Simulation summary

Re2SSeTe2 (P3m1, No. 156) / r2SCAN+rVV10 / volume of the unit cell: 133.1 Å³ / number of formula units Z: 1